With HSE06 hybrid DFT, we obtain for Al on Ge's site in α-quartz GeO2 (space group P3121) (remark: shallow levels aren't counted) a highest stable charge state q_max of 1 e and a lower limit of the stable charge-state range of -1 e.
With r2SCAN meta-GGA, we obtain for K3AgZn2F9 (space group P-3m1) a silver 4d density of states at the Fermi energy per eV per silver atom of 1.33, a zinc 3d density of states at the Fermi energy per eV per zinc atom of 0.064 and a fluorine 2p density of states at the Fermi energy per eV per fluorine atom of 0.10.
Calculations on La3Cu3Sb4 (space group I-43d) with PBE0 yield a calculated band gap Eg of 1.15 eV.
Calculations on K2Cd2Ge2O7 (space group P-31m) with r2SCAN with spin–orbit coupling yield an electronic band gap at the r2SCAN+SOC level of 2.62 eV.
Calculations on K3Ca2F7 (space group I4/mmm) with GW (G₀W₀@HSE06) yield a calculated direct band gap of 10.39 eV and a 50th-percentile optical transition energy of 21.21 eV.
With r2SCAN meta-GGA, we obtain for La2MgPtO6 (space group R-3) an absolute value of the nuclear quadrupole coupling constant of magnesium of 1.82 MHz, a highest-frequency Mg NQR line of 0.547 MHz, a Vzz at the O nucleus of 10.4 ×10²¹ V/m², an EFG asymmetry parameter η at the O site of 0.19, an absolute value of the nuclear quadrupole coupling constant of oxygen of 6.45 MHz and a highest-frequency O NQR line of 1.92 MHz.
Calculations on CsHoCdTe3 (space group Cmcm) with HSE06 hybrid DFT (remark: 4f levels left out) yield a calculated lowest direct bandgap of 2.26 eV, a bandgap calculated with spin–orbit coupling (SOC) of 1.94 eV and a calculated direct band gap with SOC of 2.01 eV.
Calculations on MgAl2GeN4 (space group I-42m) with r2SCAN+rVV10 yield a compression modulus of 191 GPa.
Calculations on HfPd5Al4 (space group P4/mmm) with r2SCAN meta-GGA yield an unscreened plasma frequency of 6.13 eV, a r.m.s. Fermi speed of 7.17 ×10⁵ m/s, a λ × ρ0 of 10.1 ×10⁻¹⁶ Ω m², a smallest intraband plasma frequency of 4.17 eV, an ωp,max of 6.90 eV and a product of resistivity and electron mean free path along the most favourable axis of 7.90 ×10⁻¹⁶ Ω m².
With r2SCAN meta-GGA, we obtain for a random alloy of Ge0.333Si2.667N4 (space group P63/m) a mean Ge–N NN distance of 1.82 Å and a mean Si–N NN distance of 1.74 Å.
With HSE06 hybrid DFT, we obtain for SrAl2S4 (space group I422) (+0.8% biaxial strain in the (110) plane) a minimum optical phonon frequency ω_min at the Γ point (imaginary modes negative) of 60.65 cm⁻¹.
With r2SCAN with HSE06 band edges, we obtain for the Cl_O defect in grossite (CaAl4O7) (8f site at (0.12, 0.25, 0.65), most favorable growth conditions for the defect) an energy of formation for net charge +1 with the electron chemical potential at the VBM of -1.22 eV and an energy of formation for net charge -1 with the electron chemical potential at the VBM of 8.25 eV.
With r2SCAN meta-GGA, we obtain for ordered ZnSiAs1.5P0.5 (space group C2) (evaluated at temperature T = 600 K) an a-axis lattice thermal conductivity of a single 100 nm grain of 3.9 W m⁻¹ K⁻¹, a lattice thermal conductivity along the b axis within a single 100 nm grain of 4.4 W m⁻¹ K⁻¹ and a κL ∥ c (within one 100 nm grain) of 4.3 W m⁻¹ K⁻¹.
Calculations on holes in Zn2(HPO3)2·5H2O (space group P-1) with r2SCAN with spin–orbit coupling (remark: The holes are so heavy that they may hop rather than move in bands, which the calculation assumes) yield a thermopower S with 1e+18 carriers/cm³ at 900 K of 798 uV/K, a thermopower S with 1e+19 carriers/cm³ at 900 K of 600 uV/K, a thermopower S with 1e+20 carriers/cm³ at 900 K of 401 uV/K and a thermopower S with 1e+21 carriers/cm³ at 900 K of 200 uV/K.
With HSE06 with spin–orbit coupling, we obtain for holes in Y4AgBiS8 (space group R3m) a thermopower S with 1e+18 carriers/cm³ at 900 K of 679 uV/K, a thermopower S with 1e+19 carriers/cm³ at 900 K of 481 uV/K, a thermopower S with 1e+20 carriers/cm³ at 900 K of 283 uV/K and a thermopower S with 1e+21 carriers/cm³ at 900 K of 91 uV/K.
Calculations on LaAgSi (space group Immm) with r2SCAN meta-GGA yield a volume-normalised absorption cross-section of a small spherical particle in water over 400–700 nm of 18 μm²/μm³ and a volume-normalised absorption cross-section of a small spherical particle in water over 700–1350 nm of 5.8 μm²/μm³.